When the cubic ZrO$_2$ (110)/cubic KI (110) interface is calculated with r²SCAN+rVV10, the work of separation is 0.544 J/m², the shortest distance across is 2.64 Å and the interface dipole is -0.654 eV. We ran r2SCAN meta-GGA on SmCo9Si4 (space group I4/mcm) and found that its unscreened plasma energy of free electrons is 2.39 eV, its least unscreened plasma energy over polarisations is 2.28 eV, its lowest plasmon is 18.33 eV, its plasmonic quality −ε1/ε2 at 633 nm is 0.17, its sunlight absorbed by an opaque piece is 41 % and its daylight through a 10 nm film is 26 %.